r²SCAN gives Al1 Pd1 Si2 Sr1 (#119) a R(450 nm) of 48 %, a R(550 nm) of 42 %, a R(633 nm) of 42 % and a R(650 nm) of 43 %.

r²SCAN predicts that Sc3Zr2Bi3 (P63/mcm) has a R(450 nm) of 40 %, a R(550 nm) of 43 %, a R(633 nm) of 43 % and a R(650 nm) of 43 %.

r²SCAN predicts that Ir3 Lu2 Si5 (#72) has a R(450 nm) of 38 %, a R(550 nm) of 38 %, a R(633 nm) of 44 % and a R(650 nm) of 45 %.

r²SCAN gives Ta12Sn3Bi (Pmmm) a R(450 nm) of 51 %, a R(550 nm) of 55 %, a R(633 nm) of 56 % and a R(650 nm) of 56 %.

r²SCAN predicts that W6MoCr (P4/mmm) has a R(450 nm) of 56 %, a R(550 nm) of 54 %, a R(633 nm) of 53 % and a R(650 nm) of 54 %.

r²SCAN predicts that Sr2Ir2Ge2B (C2/m) has a R(450 nm) of 39 %, a R(550 nm) of 39 %, a R(633 nm) of 38 % and a R(650 nm) of 39 %.

r²SCAN gives Ga3 Nb2 Rh1 (#194) a R(450 nm) of 52 %, a R(550 nm) of 50 %, a R(633 nm) of 51 % and a R(650 nm) of 52 %.

r²SCAN gives Ga4 Ru1 Y1 (#51) a R(450 nm) of 50 %, a R(550 nm) of 51 %, a R(633 nm) of 52 % and a R(650 nm) of 52 %.

r²SCAN predicts that In3 La1 (#221) has a R(450 nm) of 70 %, a R(550 nm) of 75 %, a R(633 nm) of 74 % and a R(650 nm) of 74 %.

r²SCAN predicts that Al1 Ni1 Ru1 Sc1 (#47) has a R(450 nm) of 42 %, a R(550 nm) of 54 %, a R(633 nm) of 56 % and a R(650 nm) of 56 %.

r²SCAN predicts that Ga1 Ge2 Hf3 Ir3 (#189) has a R(450 nm) of 47 %, a R(550 nm) of 47 %, a R(633 nm) of 51 % and a R(650 nm) of 52 %.

r²SCAN gives Au3 Ba1 Mg5 (#63) a R(450 nm) of 66 %, a R(550 nm) of 68 %, a R(633 nm) of 72 % and a R(650 nm) of 73 %.